DFT results

| Formula | Space group | Method | Lowest q = 0 optical phonon frequency ν_opt (minus sign if imaginary) [cm⁻¹] | Direction-averaged optical dielectric constant | Direction-averaged n(0) |
|---|---|---|---|---|---|
| NaBiTe2 | R-3m | DFT (r2SCAN) | 61.69 | 11.85 | 3.443 |